DFT results

Formula & Symmetry & Functional & Result \\
\hline
TeO3 & Ama2 & HSE06+D3 & unit cell volume 259.5 Å³; number of atoms in the cell 16 \\
Ge2Ru2Th & I4/mmm & r²SCAN+rVV10 & unit cell volume (Z = 2) 181.0 Å³ \\